Calculated properties

At the HSE12+SOC level, CaF2-type nickel disilicide shows a volume of the unit cell (12 atoms) of 154.4 Å³ and a volume per atom of 12.87 Å³.
According to PET-MAD-S 1.6 (machine-learned potential), gamma-triphosphorus pentanitride (space group Imm2) has a unit cell volume of 150.0 Å³, a number of formula units Z of 2 and a volume per atom of 9.377 Å³.
According to PET-OMat-S (machine-learned potential), Fe₃Ga (space group Pm3̄n) has a cell volume (8 atoms) of 97.60 Å³.
At the LDA level, MgGa₂S₃Se (space group P1) shows a unit cell volume (7 atoms) of 152.9 Å³.